When Li$_3$NbO$_8$V$_3$ (C2/m, No. 12) is calculated with DFT (PBEsol), the volume of the unit cell (30 atoms) is 284.7 Å³.

We ran MEAM (force field) on CoPd (P$\bar{6}$m2, No. 187) and found that its volume of the unit cell (8 atoms) is 104.5 Å³.

We ran PET-OMat-S (machine-learned potential) on F$_6$MgRh (R$\bar{3}$, No. 148) and found that its cell volume V (hexagonal axes, 24 atoms) is 315.8 Å³.

We ran r2SCAN meta-GGA on Ge$_3$Mn$_5$ (P6$_3$/mcm, No. 193) and found that its unit cell volume is 225.1 Å³, its number of atoms in the cell is 16 and its volume per atom is 14.07 Å³.

When Mn$_7$Pd$_9$ (I4/mmm, No. 139) is calculated with r2SCAN meta-GGA, the volume of the conventional unit cell is 473.0 Å³ and the number of formula units Z is 2.

When F$_6$SnZn (P312, No. 149) is calculated with PBEsol+D3(BJ), the volume of the unit cell is 99.66 Å³, the number of formula units Z is 1 and the volume per atom is 12.46 Å³.

We ran r2SCAN meta-GGA on lorándite AsS$_2$Tl and found that its unit cell volume is 867.8 Å³ and its number of atoms in the cell is 32.

When SiTeH2 (Cm) is calculated with rVV10, the cell volume V (Z = 2) is 184.3 Å³ and the volume per atom is 23.04 Å³.

When delafossite YCuO2 (R-3m) is calculated with r2SCAN meta-GGA, the volume of the unit cell (hexagonal axes) is 184.1 Å³ and the number of formula units Z is 3.

When PtSnTe$_4$ (P$\bar{3}$m1, No. 164) is calculated with PBE+D3(BJ), the volume of the conventional unit cell is 162.5 Å³ and the number of formula units Z is 1.

When RuNi (P4/mmm) is calculated with DFT (PBEsol), the conventional cell volume is 23.82 Å³ and the number of formula units Z is 1.

When stishovite (SiO2) (P42/mnm) is calculated with DFT-LDA, the volume of the unit cell (6 atoms) is 46.01 Å³.

When HfNi$_2$Si$_2$ (I4/mmm, No. 139) is calculated with MS0, the conventional cell volume (10 atoms) is 132.0 Å³.

When CdGe2O5 (Pbam) is calculated with r2SCAN meta-GGA, the volume of the conventional unit cell is 343.7 Å³ and the number of formula units Z is 4.

We ran r2SCAN meta-GGA on AlAu$_5$NiRu (Pmm2, No. 25) and found that its cell volume is 125.9 Å³ and its number of formula units Z is 1.

When CGeSi$_2$ (P6$_3$mc, No. 186) is calculated with PET-MAD-S 1.6 (machine-learned potential), the volume of the unit cell (8 atoms) is 121.2 Å³.

We ran r2SCAN meta-GGA on NP$_7$Si$_8$ (Cm, No. 8) and found that its cell volume V (Z = 2) is 614.8 Å³.

When Zn2GeSiAs4 (No. 82) is calculated with r2SCAN+rVV10, the cell volume is 348.0 Å³ and the number of formula units Z is 2.

When ordered Si$_{0.5}$Ge$_{0.5}$C (P$\bar{4}$m2, No. 115) is calculated with DFT-LDA, the unit cell volume (4 atoms) is 43.71 Å³.

When Al (I4/mmm, No. 139) is calculated with DFT (PBEsol), the cell volume (2 atoms) is 32.41 Å³.

We ran r2SCAN meta-GGA on CuRh$_2$Ti$_3$ (P4/mmm, No. 123) and found that its cell volume V (6 atoms) is 87.38 Å³ and its volume per atom is 14.56 Å³.

We ran DFT (PBEsol) on As$_2$Ga$_3$P (Pmn2$_1$, No. 31) and found that its conventional cell volume is 261.2 Å³ and its number of atoms in the cell is 12.

We ran PET-OMat-S (machine-learned potential) on AgCuS (Cmcm) and found that its unit cell volume (12 atoms) is 227.0 Å³.

We ran r2SCAN meta-GGA on Ge$_3$N$_5$Ti (P2$_1$/m, No. 11) and found that its cell volume V is 877.7 Å³, its number of atoms in the cell is 72 and its volume per atom is 12.19 Å³.

We ran r2SCAN+rVV10 on AuBiPd$_6$ (P4/mmm, No. 123) and found that its conventional cell volume (Z = 1) is 128.8 Å³ and its volume per atom is 16.10 Å³.

When InNiSb (F$\bar{4}$3m, No. 216) is calculated with DFT-LDA, the unit-cell volume is 231.5 Å³ and the number of atoms in the cell is 12.

We ran DFT (PBEsol) on IrRu (P4/mmm, No. 123) and found that its volume of the conventional unit cell (2 atoms) is 27.33 Å³.

When F$_6$Ge$_4$S (R3, No. 146) is calculated with HSE06+D3(BJ), the cell volume (hexagonal axes, Z = 3) is 597.4 Å³.

We ran MACE-MPA-0 (machine-learned potential) on Fe$_2$PdPtTe$_8$ (C2/m, No. 12) and found that its volume of the conventional unit cell is 613.2 Å³ and its number of atoms in the cell is 24.

When FeGe$_3$Nd (I4mm, No. 107) is calculated with r2SCAN meta-GGA, the unit cell volume (Z = 2) is 186.4 Å³.

We ran r2SCAN meta-GGA on CaGaSr$_2$ (Cmcm, No. 63) and found that its volume of the unit cell (16 atoms) is 631.0 Å³.

We ran PET-MAD-S 1.6 (machine-learned potential) on AsB$_4$N$_2$P (R3m, No. 160) and found that its conventional cell volume (hexagonal axes) is 220.7 Å³, its number of atoms in the cell is 24 and its volume per atom is 9.197 Å³.